Computed values

Li₂BeSiS₄ (space group #82)
functional: r²SCAN
volume of the unit cell (Z = 2): 284.8 Å³

1T-TiS2 (space group P-3m1)
functional: rev-vdW-DF2
volume of the unit cell (Z = 1): 55.97 Å³
volume per atom: 18.66 Å³

dipotassium magnesium dicarbonate (K₂Mg(CO₃)₂) (space group #166)
functional: rev-vdW-DF2
volume of the unit cell (hexagonal axes): 397.7 Å³
number of atoms in the cell: 33

ordered ZnSe₀.₅S₀.₅ (space group #186)
functional: r²SCAN
volume of the unit cell (8 atoms): 169.0 Å³
volume per atom: 21.13 Å³

KAlGeO₄ (space group #173)
functional: MACE-MPA-0 (machine-learned potential)
volume of the unit cell (14 atoms): 225.4 Å³

MoW3Te8 (space group Pm)
functional: rVV10
volume of the unit cell: 324.3 Å³
number of atoms in the cell: 12
volume per atom: 27.03 Å³

CaAgAs (space group #186)
functional: WC
volume of the unit cell: 128.6 Å³
number of formula units Z: 2
volume per atom: 21.43 Å³

Cs₃Au₂I (space group #123)
functional: WC
volume of the unit cell: 238.4 Å³
number of formula units Z: 1

CaRuO3 (space group Cmcm)
functional: r²SCAN
volume of the unit cell: 222.6 Å³
number of atoms in the cell: 20

PdSn₄ (space group #68)
functional: SevenNet-l3i5 (machine-learned potential)
volume of the unit cell (20 atoms): 496.5 Å³

YBiSn₂O₇ (space group #74)
functional: r2SCANh
volume of the unit cell (Z = 4): 575.1 Å³

Sn₂GeSiO₈ (space group #10)
functional: PBEsol
volume of the unit cell: 124.5 Å³
number of formula units Z: 1

Zr₂Be₁₆Al (space group #160)
functional: r²SCAN
volume of the unit cell (hexagonal axes, 57 atoms): 558.6 Å³
volume per atom: 9.800 Å³

germanium monoselenide (GeSe) (space group #194)
functional: vdW-DF-cx
volume of the unit cell: 93.46 Å³
number of atoms in the cell: 4
volume per atom: 23.37 Å³

In₂Ga₄NP₄As (space group #1)
functional: r2SCAN+rVV10
volume of the unit cell (Z = 1): 243.9 Å³

ordered Ge₀.₁Si₀.₉ (space group #160)
functional: GFN1-xTB (tight binding)
volume of the unit cell (hexagonal axes, 30 atoms): 665.6 Å³

Ag₃ScZrTe₅ (space group #11)
functional: r2SCAN+rVV10
volume of the unit cell (40 atoms): 1052 Å³

CaZnC₂O₆ (space group #148)
functional: PBE+U
volume of the unit cell (hexagonal axes, 30 atoms): 334.8 Å³

YLuZr₆Cu₄ (space group #107)
functional: r²SCAN
volume of the unit cell (24 atoms): 484.3 Å³

NpRh₂Ge₂ (space group #139)
functional: r²SCAN
volume of the unit cell (Z = 2): 179.5 Å³

YCdIn₂ (space group #12)
functional: r²SCAN
volume of the unit cell (Z = 2): 191.5 Å³

MoPN₃ (space group #38)
functional: PET-OMAD-S (machine-learned potential)
volume of the unit cell: 132.6 Å³
number of atoms in the cell: 10

LuCd₄O(BO₃)₃ (space group #8)
functional: BEEF-vdW
volume of the unit cell (36 atoms): 443.5 Å³

iron diboride (FeB₂) (space group #198)
functional: r²SCAN
volume of the unit cell (Z = 4): 94.92 Å³